DFT results

V2O5 (Pmc21, no. 26) by r²SCAN → formation energy -2.45 eV atom⁻¹; vs experiment: V2O5 (Pmmn): formation enthalpy -1600 kJ/mol (298 K)
Sc3RhIn2AlGe2 (Amm2, no. 38) by r²SCAN → formation energy -0.77 eV atom⁻¹
KInS2 (P3m1, no. 156) by PET-OMat-S (machine-learned potential) → formation energy -0.81 eV atom⁻¹
RaSc2Si3O10 (P21/m, no. 11) by r²SCAN → formation energy -3.37 eV atom⁻¹
RbK2GdTa2O8 (P-3m1, no. 164) by r²SCAN → formation energy -2.88 eV atom⁻¹
ZrTi2PtN (P4/mmm, no. 123) by r²SCAN → formation energy -1.29 eV atom⁻¹
CsRb5BaSi8O20 (Pc, no. 7) by r²SCAN → formation energy -2.79 eV atom⁻¹
YSc2Hf6Al3 (P4/mmm) by r²SCAN → formation energy -0.16 eV atom⁻¹